Simulation summary

crystal & symmetry & functional & total energy with respect to the P63/mmc structure [meV atom⁻¹] \\
\hline
wurtzite HgSe & P63mc & RPA@r²SCAN & -109.2 \\